Calculated properties

crystal, space group, case, method, computed energy gap [eV]
Ca3MoO6, P21/c, -, HSE06 hybrid DFT, 3.81
Sr2LaYS4, P2/m, -, HSE06 hybrid DFT, 0.00
CsTlO2, R-3m, -2.25% biaxial strain in the (0001) plane, DFT-LDA, 1.40
Li4CdTe3, C2221, -, HSE06 hybrid DFT, 2.73
Sn4GeTe4Se, R3m, -, HSE06 hybrid DFT, 0.35
Pb7SnTe8, Fm-3m, -, HSE06 hybrid DFT, 0.73
ZnSO4, Pnma, -, HSE06 hybrid DFT, 6.24
Ni13Al4Sb2Si2O28, C2/m, -, HSE06 hybrid DFT, 3.69
PbBrI, P21/m, "+2% biaxial strain in the (100) plane, other dimensions held", DSH, 3.86
YAg3Sc2S6, C2/m, -, HSE06 hybrid DFT, 2.67
ordered Sr0.5Ca0.5Mg2N2, C2/m, -, HSE06 hybrid DFT, 3.06
BaSnF4, Amm2, -, SG4, 3.30